DFT results

Task: estimate the r²SCAN result for HfFeAl in Imma, orthorhombic.
Answer: volume-normalized absorption cross section of a small nanosphere in water (400–700 nm) 16 μm²/μm³ and volume-normalized absorption cross section of a small nanosphere in water (700–1350 nm) 5.2 μm²/μm³

Q: What does r²SCAN give for MgZr2C in R-3m, rhombohedral?
A: The volume-normalized absorption cross section of a small nanosphere in water (400–700 nm) is 19 μm²/μm³ and the volume-normalized absorption cross section of a small nanosphere in water (700–1350 nm) is 5.3 μm²/μm³.

Q: What does r²SCAN give for CaAg6Zn6 in Immm, orthorhombic?
A: The volume-normalized absorption cross section of a small nanosphere in water (400–700 nm) is 17 μm²/μm³ and the volume-normalized absorption cross section of a small nanosphere in water (700–1350 nm) is 2.2 μm²/μm³.

Task: estimate the r²SCAN result for Ca3Pd2Au7 in R-3m, rhombohedral.
Answer: volume-normalized absorption cross section of a small nanosphere in water (400–700 nm) 26 μm²/μm³ and volume-normalized absorption cross section of a small nanosphere in water (700–1350 nm) 5.5 μm²/μm³

Task: estimate the r²SCAN result for V3C2 in R-3c, rhombohedral.
Answer: volume-normalized absorption cross section of a small nanosphere in water (400–700 nm) 15 μm²/μm³ and volume-normalized absorption cross section of a small nanosphere in water (700–1350 nm) 4.1 μm²/μm³

Task: estimate the r²SCAN result for Pu3SnH in Pm-3m, cubic.
Answer: volume-normalized absorption cross section of a small nanosphere in water (400–700 nm) 15 μm²/μm³ and volume-normalized absorption cross section of a small nanosphere in water (700–1350 nm) 4.0 μm²/μm³

Task: estimate the r²SCAN result for SrYGa2 in P4/mmm, tetragonal.
Answer: volume-normalized absorption cross section of a small nanosphere in water (400–700 nm) 17 μm²/μm³ and volume-normalized absorption cross section of a small nanosphere in water (700–1350 nm) 5.7 μm²/μm³

Q: What does r²SCAN give for YMo2Ga2 in I4/mmm, tetragonal?
A: The volume-normalized absorption cross section of a small nanosphere in water (400–700 nm) is 10 μm²/μm³ and the volume-normalized absorption cross section of a small nanosphere in water (700–1350 nm) is 4.1 μm²/μm³.

Q: What does r2SCAN+rVV10 give for Y6Sn2BiTe3 in C2/m?
A: The volume-normalized absorption cross section of a small nanosphere in water (400–700 nm) is 14 μm²/μm³ and the volume-normalized absorption cross section of a small nanosphere in water (700–1350 nm) is 5.3 μm²/μm³.

Task: estimate the r²SCAN result for ScMoB2 in Amm2.
Answer: volume-normalized absorption cross section of a small nanosphere in water (400–700 nm) 11 μm²/μm³ and volume-normalized absorption cross section of a small nanosphere in water (700–1350 nm) 4.4 μm²/μm³

Q: What does r2SCAN+rVV10 give for La3Pt2 in R-3m, rhombohedral?
A: The volume-normalized absorption cross section of a small nanosphere in water (400–700 nm) is 31 μm²/μm³ and the volume-normalized absorption cross section of a small nanosphere in water (700–1350 nm) is 4.9 μm²/μm³.

Q: What does r²SCAN give for Hf4AuInN2 in P-6m2, hexagonal?
A: The volume-normalized absorption cross section of a small nanosphere in water (400–700 nm) is 16 μm²/μm³ and the volume-normalized absorption cross section of a small nanosphere in water (700–1350 nm) is 3.9 μm²/μm³.

Task: estimate the r²SCAN result for Ni5Zn3 in Cmmm, orthorhombic.
Answer: volume-normalized absorption cross section of a small nanosphere in water (400–700 nm) 21 μm²/μm³ and volume-normalized absorption cross section of a small nanosphere in water (700–1350 nm) 3.9 μm²/μm³

Q: What does r²SCAN give for ZrAg5 in C2/m?
A: The volume-normalized absorption cross section of a small nanosphere in water (400–700 nm) is 21 μm²/μm³ and the volume-normalized absorption cross section of a small nanosphere in water (700–1350 nm) is 4.7 μm²/μm³.

Task: estimate the r²SCAN result for MoRh4Pt4 in P1.
Answer: volume-normalized absorption cross section of a small nanosphere in water (400–700 nm) 7.3 μm²/μm³ and volume-normalized absorption cross section of a small nanosphere in water (700–1350 nm) 1.8 μm²/μm³

Q: What does r²SCAN give for TiCo4In in F-43m?
A: The volume-normalized absorption cross section of a small nanosphere in water (400–700 nm) is 13 μm²/μm³ and the volume-normalized absorption cross section of a small nanosphere in water (700–1350 nm) is 3.5 μm²/μm³.